Computed values

Task: estimate the r²SCAN result for Y3Sc2In3 [Immm].
Answer: electric field gradient V$_{zz}$ at Sc -1.68 ×10²¹ V/m², asymmetry parameter η of the Sc EFG tensor 0.70, Sc quadrupolar coupling constant C$_Q$ (absolute value) 8.96 MHz and highest pure quadrupole resonance frequency of scandium 1.82 MHz

Task: estimate the r²SCAN result for CaLaSi$_2$ [Pmc2$_1$, #26].
Answer: saturation magnetization 0.057 T and spin polarization P at the Fermi energy -33 %

Task: estimate the HSE result for C$_{11}$H$_{12}$O$_2$S$_2$ [P2$_1$, #4].
Answer: computed direct gap E$_g$^dir 3.71 eV and bandgap calculated with spin–orbit coupling (SOC) 3.71 eV

Q: What does HISS give for NiPt$_5$Fe$_2$ [I4/mmm, #139] (-3.6% (001) biaxial strain, out-of-plane dimension fixed) (remark: doubtful: the run may have ended in a false, metastable or unconverged electronic or spin state)?
A: The DOS near E$_F$ (about ±0.2 eV) is 0.268 states/eV per atom, the spin polarisation in the vicinity of the Fermi level is -26.82 %, the largest local spin magnetic moment μ$_{spin}$ is 3.780 μB, the energy relative to the unstrained structure is 57.23 meV/atom and the average in-plane normal stress (+ tensile, − compressive) is -19.85 GPa.

Task: estimate the r2SCAN+rVV10 shifted to the HSE06 gap result for DyYS$_2$Br$_2$ [Pmm2, #25].
Answer: long-wavelength limit of the optical refractive index n$_∞$ 2.11, high-frequency relative permittivity 4.46, refractive index at 589 nm 2.20, Δn(λ → ∞) 0.112, birefringence value (Δn) at λ = 589 nm 0.148 and Abbe's number 18

Q: What does MACE-MPA-0 (machine-learned potential) give for BiGa$_2$AlN$_4$ [Fmm2, #42]?
A: The relative energy E$_{rel}$ (reference: I$\bar{4}$ ordering) is -10.88 meV/atom.

Q: What does r²SCAN give for Nd$_2$Zn$_5$Sn [Cmcm, #63]?
A: The SC gap with 4f magnetism ignored is 0.044 meV, the superconducting penetration depth λ$_L$ (4f moments omitted) is 78 nm, the coherence length in the absence of 4f local moments is 1400 nm, the γ (with electron-phonon mass enhancement) is 11 mJ/(K² mol of formula units), the N(E$_F$) for both spins is 0.40 per eV per atom and the Drude plasma energy is 3.0 eV.

Task: estimate the HSE result for HfTiRuPtSb2 [Cc].
Answer: computed direct gap E$_g$,dir 1.696 eV

Q: What does r2SCAN0 give for CuGeF4 [C2/c] (at 9 GPa)?
A: The computed E$_g$ is 4.2 eV.

Q: What does r2SCAN+rVV10 give for P4$_2$/mnm GeO$_2$(100) grown on R$\bar{3}$m AgScO$_2$(01$\bar{1}$2)?
A: The work of separation is 0.880 J/m², the closest atomic contact across the interface is 1.86 Å and the interfacial dipole energy is 1.92 eV.

Q: What does GGA-PBEsol give for LiVCo$_2$ [Fm$\bar{3}$m, #225]?
A: The incompressibility is 187 GPa.

Q: What does r²SCAN give for K$_3$Sc(IO$_3$)$_6$ [P$\bar{1}$, #2]?
A: The E$_{hull}$ is 0.0 meV/atom, the E$_{coh}$ per atom is 3.35 eV atom⁻¹, the ρ is 4.31 g/cm^3 and the spin-orbit-corrected formation energy per atom is -1.011 eV atom⁻¹.

Q: What does r²SCAN give for AgInSe$_2$ [R$\bar{3}$m, #166] (-0.75% biaxial strain parallel to (11$\bar{2}$0))?
A: The lattice strain perpendicular to the (11$\bar{2}$0) planes is 0.672 %.

Q: What does r2SCAN+rVV10 give for TlYI$_4$ [C2/m, #12]?
A: The per-atom electron population of the occupied Tl(6s) states is 2.0, the barycentre of the filled part of the Tl 6s band referenced to the valence band edge E$_v$ is -4.13 eV, the per-atom electron population of the occupied Tl(6p) states is 0.9, the per-atom electron population of the occupied Y(4d) states is 1.8, the per-atom electron population of the occupied I(5p) states is 5.3 and the barycentre of the filled part of the I 5p band referenced to the valence band edge E$_v$ is -1.98 eV.

Task: estimate the r2SCAN+rVV10 result for Ta5Fe [P4/mmm] (+2.4% biaxial strain in the (100) plane, other dimensions held).
Answer: magnetic moment per atom 0.1 μ_B/atom

Task: estimate the r2SCAN+rVV10 with HSE06 band edges result for a fluorine atom occupying a tellurium lattice site (F$_{\mathrm{Te}}$) in Ag$_2$CdSiTeSe$_3$ [Cm, #8].
Answer: (+1/0) charge transition level above the VBM 1.19 eV and (+1/0) charge transition level below the CBM 0.02 eV

Task: estimate the r2SCAN with spin–orbit coupling result for electrons as charge carriers in ZnAlON [Pmc2$_1$, #26].
Answer: absolute Seebeck coefficient S(T = 300 K) at doping level N = 1e+18 cm⁻³ -335 μV/K, absolute Seebeck coefficient S(T = 300 K) at doping level N = 1e+19 cm⁻³ -153 μV/K and absolute Seebeck coefficient S(T = 300 K) at doping level N = 1e+20 cm⁻³ -42 μV/K

Task: estimate the r²SCAN result for ZnInAlS$_4$ [I$\bar{4}$, #82].
Answer: largest electro-optic tensor element r$_{ij}$ 3.15 pm/V, maximum electro-optic figure of merit n³r 36.2 pm/V and maximum electro-optic figure of merit n³r/ε (ε along the field) 4.34 pm/V

Q: What does rev-vdW-DF2 give for Ti$_4$ZnInO$_2$ [P$\bar{6}$m2, #187]?
A: The mean atomic volume is 14 Å³/atom.

Task: estimate the r²SCAN result for LuMg3Rh4 [R-3m].
Answer: mean atomic volume 16 Å³/atom

Task: estimate the r2SCAN+rVV10 result for LaGa$_2$Br$_5$ [C2/c, #15].
Answer: electron band mass 1.90 m0

Task: estimate the r2SCAN with HSE06 band edges result for O vacancy in K2SrP4O12 [I-4] (site 8g at 0.19 0.75 0.34) (remark: further charges may be stable).
Answer: (+2/0) charge transition level above the VBM 2.50 eV and (+2/0) charge transition level below the CBM 5.15 eV

Task: estimate the r²SCAN result for ZnGaON [Pca2$_1$, #29] (evaluated at temperature T = 600 K).
Answer: median MFP of heat-carrying phonons 120 nm, median v$_g$ of heat-carrying phonons 3.2 km s⁻¹ and median lifetime of heat-carrying phonons 30 ps

Q: What does r2SCAN with HSE06 band edges give for N on O's site in AgAlO2 [P63/mmc] (in equilibrium with the phases into which the crystal would decompose)?
A: The formation energy at the VBM for charge state -1 is 6.44 eV.